Calculated properties

Within r2SCAN meta-GGA, Cr5 Mn1 Si2 [P-4m2] is found to have a free-carrier plasma energy without interband screening of 3.76 eV, an energy of the lowest plasmon mode of 21.65 eV, a solar absorptance of an opaque sample of 39 %, a daylight transmittance of a 10 nm film of 14 % and an average interband dielectric loss factor ε″ over the 800–2500 nm band of 40.
Mg3Al4 [R-3m] was studied in r2SCAN meta-GGA, where its free-carrier plasma energy without interband screening equals 7.67 eV, its minimum Drude plasma frequency over polarization directions equals 6.80 eV, its energy of the lowest plasmon mode equals 13.50 eV, its localized surface plasmon resonance quality factor −ε1/ε2 at 633 nm equals 1.3, its solar absorptance of an opaque sample equals 17 % and its daylight transmittance of a 10 nm film equals 10 %.
As1 Cu1 Pd6 [I4/mmm] was studied in r2SCAN meta-GGA, where its free-carrier plasma energy without interband screening equals 4.39 eV, its minimum Drude plasma frequency over polarization directions equals 4.22 eV, its localized surface plasmon resonance quality factor −ε1/ε2 at 633 nm equals 0.37, its solar absorptance of an opaque sample equals 34 %, its daylight transmittance of a 10 nm film equals 25 % and its spectral width of the indefinite-permittivity range equals 0.00 eV.
Within r2SCAN meta-GGA, Au5 Bi1 [Cmmm] is found to have a free-carrier plasma energy without interband screening of 5.98 eV, a minimum Drude plasma frequency over polarization directions of 5.46 eV, a localized surface plasmon resonance quality factor −ε1/ε2 at 633 nm of 0.74, a solar absorptance of an opaque sample of 30 %, a daylight transmittance of a 10 nm film of 22 % and a spectral width of the indefinite-permittivity range of 0.00 eV.
Within r2SCAN meta-GGA, C1 Hf3 Ni1 [Cmcm] is found to have a free-carrier plasma energy without interband screening of 2.83 eV, a minimum Drude plasma frequency over polarization directions of 1.88 eV, an energy of the lowest plasmon mode of 18.72 eV, a localized surface plasmon resonance quality factor −ε1/ε2 at 633 nm of 0.22, a solar absorptance of an opaque sample of 44 % and a daylight transmittance of a 10 nm film of 28 %.
Zr4InGaC2 [P-6m2] was studied in r2SCAN meta-GGA, where its free-carrier plasma energy without interband screening equals 3.83 eV, its minimum Drude plasma frequency over polarization directions equals 1.54 eV, its energy of the lowest plasmon mode equals 14.72 eV, its solar absorptance of an opaque sample equals 49 %, its daylight transmittance of a 10 nm film equals 26 % and its spectral width of the indefinite-permittivity range equals 0.00 eV.
Within r2SCAN meta-GGA, A15 V3Sb is found to have a free-carrier plasma energy without interband screening of 2.01 eV, an energy of the lowest plasmon mode of 21.14 eV, a localized surface plasmon resonance quality factor −ε1/ε2 at 633 nm of 0.13, a solar absorptance of an opaque sample of 38 %, a daylight transmittance of a 10 nm film of 14 % and an average interband dielectric loss factor ε″ over the 800–2500 nm band of 46.
Within r²SCAN+rVV10, Ge1 Ni5 Se2 [I4/mmm] is found to have a free-carrier plasma energy without interband screening of 2.98 eV, a minimum Drude plasma frequency over polarization directions of 0.75 eV, an energy of the lowest plasmon mode of 19.38 eV, a localized surface plasmon resonance quality factor −ε1/ε2 at 633 nm of 0.24, a solar absorptance of an opaque sample of 41 % and a daylight transmittance of a 10 nm film of 24 %.
Within r2SCAN meta-GGA, ZrPd6Au2 [P42/mnm] is found to have a free-carrier plasma energy without interband screening of 4.47 eV, a minimum Drude plasma frequency over polarization directions of 3.58 eV, a localized surface plasmon resonance quality factor −ε1/ε2 at 633 nm of 0.09, a solar absorptance of an opaque sample of 40 %, a daylight transmittance of a 10 nm film of 22 % and a spectral width of the indefinite-permittivity range of 0.00 eV.
Within r2SCAN meta-GGA, C1 Ca1 Co2 Ge1 [Cmcm] is found to have a free-carrier plasma energy without interband screening of 3.70 eV, a minimum Drude plasma frequency over polarization directions of 3.39 eV, an energy of the lowest plasmon mode of 16.47 eV, a solar absorptance of an opaque sample of 49 %, a daylight transmittance of a 10 nm film of 23 % and a spectral width of the indefinite-permittivity range of 0.00 eV.
Within r2SCAN meta-GGA, NaLi3Ge2 [Pnma] is found to have a free-carrier plasma energy without interband screening of 3.61 eV, a minimum Drude plasma frequency over polarization directions of 1.33 eV, an energy of the lowest plasmon mode of 13.14 eV, a solar absorptance of an opaque sample of 52 % and a spectral width of the indefinite-permittivity range of 0.46 eV.
Within r²SCAN+rVV10, Au4 Sb4 Sr3 [Immm] is found to have a free-carrier plasma energy without interband screening of 3.37 eV, a minimum Drude plasma frequency over polarization directions of 1.53 eV, an energy of the lowest plasmon mode of 11.80 eV, a solar absorptance of an opaque sample of 50 %, a daylight transmittance of a 10 nm film of 28 % and a spectral width of the indefinite-permittivity range of 0.00 eV.